PbSnPo2 [R-3m] by r²SCAN+rVV10 → volume of the conventional unit cell (hexagonal axes) 420.7 Å³, number of formula units Z 3
Ru2Ge3 [P-4c2] by vdW-DF2 → volume of the unit cell 346.4 Å³, number of atoms in the cell 20
IrSi₃P₃ [Cm] by r²SCAN+rVV10 → volume of the conventional unit cell (Z = 2) 232.4 Å³
Pt₂HfSe₃Te₃ [P3m1] by optB88-vdW → cell volume V 233.0 Å³, number of formula units Z 1
ZnAsP [I2₁2₁2₁] by MACE-MPA-0 (machine-learned potential) → conventional cell volume (Z = 4) 252.3 Å³
LuAP (AlLuO₃) by HSEsol → unit cell volume (20 atoms) 194.4 Å³
hexagonal GeSb₄Te₇ [P3̄m1] by LDA → volume of the conventional unit cell 363.8 Å³, number of atoms in the cell 12
Pb₂BF₆I [Cmm2] by optB86b-vdW → unit cell volume (Z = 2) 370.4 Å³, volume per atom 18.52 Å³
Ca3SnBr8 [P3m1] by LDA → volume of the conventional unit cell 361.7 Å³, number of atoms in the cell 12
ThNi2Si2 [I4/mmm] by r²SCAN → volume of the conventional unit cell (Z = 2) 157.7 Å³
La3RuSb [Pm-3m] by SCAN → volume of the unit cell (Z = 1) 157.8 Å³
Cs2RuO2Cl4 [I4/mmm] by LDA → cell volume V (Z = 2) 457.1 Å³
CrB-type PtZr by r²SCAN → unit-cell volume 153.1 Å³, number of formula units Z 4, volume per atom 19.14 Å³
Al₃YP₃N [Cm] by vdW-DF-C09 → unit cell volume 314.8 Å³, number of formula units Z 2
NbRuO₄ [Cmmm] by PBE → unit cell volume (12 atoms) 137.1 Å³
DyHg2 [P6/mmm] by r²SCAN → unit cell volume (Z = 1) 70.71 Å³
InAl3Te6 [Pm] by r²SCAN → volume of the unit cell 339.1 Å³, number of atoms in the cell 10
Mg3Pd2Sn3 [Cmcm] by r²SCAN → unit-cell volume 679.4 Å³, number of formula units Z 4
ordered Sn₀.₅Si₀.₅O₂ [Cmmm] by LDA+U → volume of the conventional unit cell (12 atoms) 118.2 Å³
C14 Ni₃Ti₂Si by r²SCAN → unit cell volume 148.6 Å³, number of atoms in the cell 12
In₂SeS₂ [R3̄m] by r²SCAN → unit cell volume (hexagonal axes) 365.2 Å³, number of atoms in the cell 15
TaAs2 [I4/mmm] by vdW-DF-C09 → unit-cell volume 100.8 Å³, number of formula units Z 2, volume per atom 16.80 Å³
Sc2PSb [P63/mmc] by LDA → unit cell volume 164.2 Å³, number of formula units Z 2
ZrAs2 [Pnma] by PBEsol → unit-cell volume 223.9 Å³, number of atoms in the cell 12, volume per atom 18.66 Å³